CaHg2Sb2 (P-3m1) | LDA | conventional cell volume (5 atoms) 135.9 Å³
gallium telluride (Ga2Te5) (C2/m, #12) | HSE06+D3(BJ) | conventional cell volume 410.6 Å³ | number of atoms in the cell 14